Simulation summary

LaTaO4 (Pbca) | DFT-r2SCAN | unit cell volume: 665.1 Å³ | number of formula units Z: 8
tetragonal La₂CoIn₈ (P4/mmm) | SevenNet-l3i5 (machine-learned potential) | unit cell volume (Z = 1): 277.8 Å³
Sr2CoH5 (P4/nmm) | DFT-PBE | unit cell volume: 208.2 Å³ | number of formula units Z: 2 | volume per atom: 13.01 Å³
hexagonal La₃NbSb₅ (P6₃/mcm) | DFT-PBE | unit cell volume (Z = 2): 503.3 Å³ | volume per atom: 27.96 Å³
tetragonal Au₂Zn₂Sb (I4/mmm) | DFT-r2SCAN | unit cell volume: 187.9 Å³ | number of formula units Z: 2
PbCdSn2Se4 (P-1) | PET-MAD-S 1.6 (machine-learned potential) | unit cell volume: 428.1 Å³ | number of atoms in the cell: 16
HfAgGe (I4/mmm) | PET-MAD-S 1.6 (machine-learned potential) | unit cell volume: 215.3 Å³ | number of atoms in the cell: 12
lanarkite (Pb₂O(SO₄)) | DFT-r2SCAN | unit cell volume (Z = 4): 503.4 Å³
trigonal CsNaPH (P3m1) | DFT-HSE06 | unit cell volume: 110.8 Å³ | number of atoms in the cell: 4
monoclinic AuAl₂TiS₅ (Pc) | r2SCAN+rVV10 | unit cell volume: 2776 Å³ | number of atoms in the cell: 144
hexagonal Ca₂Rh₉B₆ (P6/mmm) | DFT-r2SCAN | unit cell volume (Z = 1): 229.7 Å³ | volume per atom: 13.51 Å³
trigonal AlBN₂ (P3m1) | WC | unit cell volume: 32.98 Å³ | number of atoms in the cell: 4
LaY2Al (P4/mmm) | DFT-r2SCAN | unit cell volume (Z = 1): 117.6 Å³
monoclinic AgNiPS₄ (P2₁/c) | r2SCAN+rVV10 | unit cell volume: 545.7 Å³ | number of formula units Z: 4
cubic Pd₂TiIn (Fm3̄m) | DFT (LDA) | unit cell volume (16 atoms): 249.9 Å³
orthorhombic La₆Ag₃Au (Amm2) | MACE-MPA-0 (machine-learned potential) | unit cell volume (Z = 2): 589.3 Å³